Computed values

Crystal & Symmetry & Theory & Remark & Result \\
\hline
ordered In₀.₅Sc₀.₅N & R3m, No. 160 & r²SCAN & - & volume of the unit cell (hexagonal axes, 12 atoms) 180.8 Å³ \\
Cd₅S₂Te₃ & I4̄m2, No. 119 & PBEsol & - & volume of the unit cell 601.3 Å³; number of formula units Z 2 \\
Si3Sn & P-4m2 & PBEsol & - & cell volume 92.90 Å³; number of formula units Z 1 \\
Co₃InAu₂Ni₁₀ & Pmmm, No. 47 & PET-OMat-S (machine-learned potential) & - & cell volume 197.7 Å³; number of atoms in the cell 16 \\
cubic double perovskite NiIrSr₂O₆ & - & HSE06 & - & unit cell volume (Z = 4) 484.8 Å³ \\
NbTl2F4 & Fmmm & PET-OMat-S (machine-learned potential) & - & unit-cell volume 668.5 Å³; number of atoms in the cell 28 \\
Y₅LaPSb₅ & Cm, No. 8 & r²SCAN & - & cell volume (24 atoms) 709.3 Å³ \\
Ba2FeO3 & Immm & PBEsol & doubtful & unit-cell volume (Z = 2) 198.0 Å³ \\
AlGaNAs & R3m, No. 160 & LDA & - & volume of the unit cell (hexagonal axes) 189.6 Å³; number of atoms in the cell 12; volume per atom 15.80 Å³ \\
palladium(II) fluoride & Fm3̄m, No. 225 & r²SCAN & - & volume of the conventional unit cell (Z = 4) 146.5 Å³ \\
NaCu2NpCl8 & P-1 & r2SCAN+rVV10 & - & unit cell volume 299.9 Å³; number of atoms in the cell 12; volume per atom 24.99 Å³ \\
WNa₄O₅ & I4, No. 79 & AM05 & - & conventional cell volume (20 atoms) 259.3 Å³ \\
ZnRh₂Hf & Pmmm, No. 47 & r²SCAN & - & cell volume V 60.84 Å³; number of formula units Z 1 \\
NiRu & P4/mmm & r²SCAN & - & cell volume V 24.09 Å³; number of formula units Z 1 \\
Sn₃Ge₄C & P3m1, No. 156 & HISS & - & unit cell volume (Z = 1) 187.2 Å³ \\
Cu2CdTiTe4 & I-42m & PBEsol & - & cell volume V 459.8 Å³; number of atoms in the cell 16 \\